Computed values

CrRuO4 (I41md) by HSE06 -> largest unsigned sphere-projected magnetic moment among chromium sites 2.32 Bohr magnetons, largest unsigned sphere-projected magnetic moment among ruthenium sites 1.47 Bohr magnetons, largest unsigned sphere-projected magnetic moment among oxygen sites 0.23 Bohr magnetons
Rh₂SrO₆ (P3̄1m) by HSE06 -> largest unsigned sphere-projected magnetic moment among rhodium sites 0.83 Bohr magnetons, largest unsigned sphere-projected magnetic moment among oxygen sites 0.35 Bohr magnetons
CrCoMg₁₄O₁₆ (P4/mmm) by HSE06 -> largest unsigned sphere-projected magnetic moment among chromium sites 2.89 Bohr magnetons, largest unsigned sphere-projected magnetic moment among cobalt sites 2.28 Bohr magnetons
Ag₂Ca₂F₇ (C2/m) by HSE06 -> largest unsigned sphere-projected magnetic moment among silver sites 0.29 Bohr magnetons, largest unsigned sphere-projected magnetic moment among fluorine sites 0.21 Bohr magnetons
MoNb₄Se₉S (R3m) by HSE06 -> largest unsigned sphere-projected magnetic moment among niobium sites 0.59 Bohr magnetons
CoPbKCl₅ (C2/c) by HSE06 -> largest unsigned sphere-projected magnetic moment among cobalt sites 2.61 Bohr magnetons
OsLi₆N₄ (P4₂/nmc) by HSE06 -> largest unsigned sphere-projected magnetic moment among osmium sites 0.69 Bohr magnetons, largest unsigned sphere-projected magnetic moment among nitrogen sites 0.14 Bohr magnetons
MnAg₆Br₁₂ (R3̄) by HSE06 -> largest unsigned sphere-projected magnetic moment among manganese sites 4.36 Bohr magnetons, largest unsigned sphere-projected magnetic moment among bromine sites 0.22 Bohr magnetons, largest unsigned sphere-projected magnetic moment among silver sites 0.20 Bohr magnetons
VTiRbBr₆ (C2/c) by HSE06 -> largest unsigned sphere-projected magnetic moment among vanadium sites 2.58 Bohr magnetons, largest unsigned sphere-projected magnetic moment among titanium sites 0.89 Bohr magnetons
Al₂Sr₃SbO₉ (P3̄m1) by HSE06 -> largest unsigned sphere-projected magnetic moment among oxygen sites 0.26 Bohr magnetons
TiRbCs₂Br₆ (Pmmn) by HSE06 -> largest unsigned sphere-projected magnetic moment among titanium sites 0.86 Bohr magnetons
CuCs₂Cl₃F (Immm) by HSE06 -> largest unsigned sphere-projected magnetic moment among copper sites 0.64 Bohr magnetons
Ni17Ge4Se4 (P4mm) by HSE06 -> largest unsigned sphere-projected magnetic moment among nickel sites 0.96 Bohr magnetons
Mn₄Zn₃YO₁₂ (Im3̄) by HSE06 -> largest unsigned sphere-projected magnetic moment among manganese sites 2.92 Bohr magnetons
K₂F₁₃ (P1̄) by HSE06 -> largest unsigned sphere-projected magnetic moment among fluorine sites 0.49 Bohr magnetons
Zn₃SrK₂F₁₂ (R3̄m) by HSE06 -> largest unsigned sphere-projected magnetic moment among zinc sites 0.21 Bohr magnetons, largest unsigned sphere-projected magnetic moment among fluorine sites 0.16 Bohr magnetons
AgCrF7 (Pnma) by HSE06 -> largest unsigned sphere-projected magnetic moment among chromium sites 0.83 Bohr magnetons, largest unsigned sphere-projected magnetic moment among silver sites 0.59 Bohr magnetons
ScNi₂GeO₆ (P1) by HSE06 -> largest unsigned sphere-projected magnetic moment among nickel sites 1.67 Bohr magnetons
CaFe₂O₁₀As₂ (C2/m) by HSE06 -> largest unsigned sphere-projected magnetic moment among iron sites 3.30 Bohr magnetons, largest unsigned sphere-projected magnetic moment among oxygen sites 0.13 Bohr magnetons
AuTiF6 (P-1) by HSE06 -> largest unsigned sphere-projected magnetic moment among gold sites 0.64 Bohr magnetons
Ag₂As₂O₇ (C2/c) by HSE06 -> largest unsigned sphere-projected magnetic moment among silver sites 0.51 Bohr magnetons
VNdO₃ (P1̄) by HSE06 (remark: 4f moments left out) -> largest unsigned sphere-projected magnetic moment among vanadium sites 1.50 Bohr magnetons; vs expt.: VNdO3 (distorted perovskite, Pnma): ordered moment 1.2 μB (for V, 4.2 K, neutron diffraction)
MgFe3Cr2V(PO4)6 (P1) by HSE06 -> largest unsigned sphere-projected magnetic moment among iron sites 4.03 Bohr magnetons, largest unsigned sphere-projected magnetic moment among chromium sites 3.20 Bohr magnetons, largest unsigned sphere-projected magnetic moment among vanadium sites 1.50 Bohr magnetons, largest unsigned sphere-projected magnetic moment among oxygen sites 0.12 Bohr magnetons
LuNi2O4 (Fd-3m) by HSE06 -> largest unsigned sphere-projected magnetic moment among nickel sites 1.49 Bohr magnetons